Computed values

Crystal	Space group	Method	Result
Ir₃RuCu₂	#99	PBEsol	unit cell volume 78.66 Å³; number of formula units Z 1
low quartz (SiO₂)	-	non-SCC DFTB (tight binding)	cell volume V 110.7 Å³; number of atoms in the cell 9
BeCN₂	#2	r2SCAN	volume of the unit cell (72 atoms) 688.3 Å³
MgB2Se4	I-4	r²SCAN+rVV10	volume of the conventional unit cell (Z = 2) 272.0 Å³